PBEsol predicts that InAlN2 (P3m1) has a cell volume (4 atoms) of 51.61 Å³.

PET-MAD-S 1.6 (machine-learned potential) predicts that AgSb (P6̄m2, no. 187) has a cell volume of 45.73 Å³ and a number of formula units Z of 1.